DFT results

With MACE-MPA-0+D3(BJ) (machine-learned potential), we obtain for trigonal Hg3ZnSeSTe2 (space group P3m1) (SL with (m, n) = (1, 1)) a bulk modulus B of 46 GPa.

With r²SCAN+rVV10, we obtain for trigonal BaZnO2 (barium zinc oxide) (space group P3121) a bulk modulus B of 96 GPa.

With DFT (r2SCAN), we obtain for SrCa2Pd2 (space group P4/mbm) a bulk modulus B of 41 GPa.

With DFT (r2SCAN), we obtain for tetragonal LaRhPdSbAs (space group P4/nmm) a bulk modulus B of 121 GPa.

With r²SCAN+rVV10, we obtain for orthorhombic Ba6Au2Al intermetallic (space group Fmmm) a bulk modulus B of 18 GPa.

Calculations on orthorhombic RhPd5Zn6 intermetallic (space group Cmmm) with DFT (r2SCAN) yield a bulk modulus B of 166 GPa.

With r²SCAN+U, we obtain for trigonal strontium niobium vanadium oxide (Sr3Nb2VO9) (space group P-3m1) a bulk modulus B of 159 GPa.

With DFT (PBEsol), we obtain for monoclinic Sc6Sn2SiTe3 (space group C2/m) (remark: doubtful: it relaxed to a cell whose proportions differ from the given one's by over 8%) a bulk modulus B of 68 GPa.

Calculations on Ni9Ga2Te (space group P4/mmm) with DFT (r2SCAN) yield a bulk modulus B of 190 GPa.

With DFT (r2SCAN), we obtain for monoclinic Ag5Si2S7 (space group Cc) a bulk modulus B of 53 GPa.

With DFT (r2SCAN), we obtain for rhombohedral lanthanum aluminum hydride (LaAlH6) (space group R-3m) a bulk modulus B of 69 GPa.

With r²SCAN+U, we obtain for pyrochlore Lu2V2O7 (space group Fd-3m) a bulk modulus B of 219 GPa.

Calculations on monoclinic Ag8ZnAl2 intermetallic (space group C2/m) with DFT (r2SCAN) yield a bulk modulus B of 107 GPa.

Calculations on LiYbS2 (space group R-3m) with DFT (r2SCAN) yield a bulk modulus B of 51 GPa.

With DFT (r2SCAN), we obtain for monoclinic barium platinum tin phosphide (Ba2Pt6SnP) (space group C2/m) a bulk modulus B of 109 GPa.

With DFT (r2SCAN), we obtain for Gd2Te5 (space group Cmcm) a bulk modulus B of 40 GPa.